At the PBEsol level, a neutral U vacancy in SnIrU (P-62m, no. 189) (27-atom cell, from the pure elements) shows a defect formation enthalpy ΔHf of 1.30 eV.
According to r2SCAN, RhNiMn2N (P4/mmm, no. 123) has a ρλ product along the least favorable axis of 15.9 ×10⁻¹⁶ Ω m².
At the r2SCAN with spin–orbit coupling level, holes in CaGa2O4 (Pna21) (remark: The holes are so heavy that they may hop rather than move in bands, which the calculation assumes) shows an absolute Seebeck coefficient S(T = 600 K) at doping level N = 1e+18 cm⁻³ of 818 μV K⁻¹, an absolute Seebeck coefficient S(T = 600 K) at doping level N = 1e+19 cm⁻³ of 619 μV K⁻¹, an absolute Seebeck coefficient S(T = 600 K) at doping level N = 1e+20 cm⁻³ of 421 μV K⁻¹ and an absolute Seebeck coefficient S(T = 600 K) at doping level N = 1e+21 cm⁻³ of 222 μV K⁻¹.
At the r2SCAN level, the InGaP2(110)–Lu interface shows a specific interface energy γi of -3.45 J/m2.
According to r2SCAN, WEuRaKO6 (F-43m, no. 216) has an electron density-of-states effective mass of 3.0 mₑ, an effective conduction band density of states (300 K) of 1.3e+20 cm⁻³, an energy distance to the next-lowest conduction band with the same spin orientation of 2.54 eV, an opposite-spin CB edge relative to the overall CB minimum of 2.28 eV, an effective mass (holes) of 2.5 mₑ and a valence band DOS mass of 3.2 mₑ.
According to HSE06, BeCdSe2 (Pmc21, no. 26) has a theoretical Eg (direct) of 2.49 eV and a theoretical band gap including spin-orbit coupling of 2.44 eV.
According to PBEsol, Sn5Te7 (C2/m) has a shear modulus of 11 GPa and a Young's modulus E of 31 GPa.
According to r2SCAN, SnIn2Pd3Sc3 (Amm2, no. 38) has an In 5p PDOS per atom integrated over occupied states of 2.5, an In 5p-band center vs. EF (occupied states) of -2.51 eV, a Sn 5s PDOS per atom integrated over occupied states of 1.4, a Sn 5s-band center vs. EF (occupied states) of -7.96 eV, a Sn 5p PDOS per atom integrated over occupied states of 3.0 and a Sn 5p-band center vs. EF (occupied states) of -3.08 eV.
According to r2SCAN, ZnRuZr6 (I4/mmm, no. 139) has a mean Bader charge on zirconium atoms of 0.54 e, a mean Bader charge on ruthenium atoms of -1.97 e and a mean Bader charge on zinc atoms of -1.00 e.
At the r2SCAN level, the Si(2p) photoemission peak of rankinite (Ca3Si2O7) (reference: silicon, in space group 227) shows a core-level binding energy referenced to the VBM of 99.11 eV, a core-level shift (CLS) of 0.32 eV, an initial-state term of the binding energy shift ΔEB of -1.99 eV and a final-state screening contribution to the chemical shift of 2.31 eV.
At the r2SCAN+rVV10 level, C6H6N2O4 (Pc, no. 7) shows a shear modulus of 8.3 GPa, a Young's modulus E of 21.8 GPa, a Poisson ratio (ν) of 0.31, a crystallographic density Dx of 1.78 g/cm3, a K of 18.4 GPa and a universal elastic anisotropy (AU) of 1.4.
At the r2SCAN level, Cu6Pd12Ta (R-3, no. 148) shows a mean Bader charge on tantalum atoms of 1.70 e, a mean Bader charge on palladium atoms of -0.26 e and a mean Bader charge on copper atoms of 0.24 e.